ordered BaGa$_{0.25}$Al$_{0.75}$ (space group No. 25) | r2SCAN | formation energy from the elements: -0.26 eV per atom
ErCr6Ge6 (space group Amm2) | r2SCAN | formation energy from the elements: -0.19 eV per atom
HfCs$_{2}$Se$_{3}$ (space group No. 63) | r2SCAN+rVV10 | formation energy from the elements: -1.62 eV per atom
AuPdCa (space group No. 74) | HSE06 | formation energy from the elements: -0.77 eV per atom
CsCa2Cr2H11 (space group I4/mmm) | r2SCAN | formation energy from the elements: -0.38 eV per atom
CuTa2O6 (space group Imm2) | r2SCAN | formation energy from the elements: -2.51 eV per atom
Cd$_{2}$OS (space group No. 62) | PBEsol | formation energy from the elements: -0.77 eV per atom
InAl$_{2}$P$_{2}$Bi (space group No. 119) | r2SCAN | formation energy from the elements: -0.30 eV per atom
CsLiSi2O5 (space group P21) | r2SCAN | formation energy from the elements: -2.80 eV per atom
InCuGeSe$_{4}$ (space group No. 82) | r2SCAN+rVV10 | formation energy from the elements: -0.45 eV per atom
Zn$_{7}$Se$_{2}$S$_{4}$Te (space group No. 8) | PET-OMAD-S (machine-learned potential) | formation energy from the elements: -0.70 eV per atom
Cr7Mn (space group R-3m) | r2SCAN | formation energy from the elements: 0.02 eV per atom
MoTeO2F6 (space group Cm) | r2SCAN+rVV10 | formation energy from the elements: -2.33 eV per atom
Mn3IrAl (space group P212121) | r2SCAN | formation energy from the elements: -0.46 eV per atom
Ga$_{2}$Sr$_{5}$As (space group No. 140) | r2SCAN | formation energy from the elements: -0.63 eV per atom
RbK3H4 (space group I4/mmm) | r2SCAN | formation energy from the elements: -0.28 eV per atom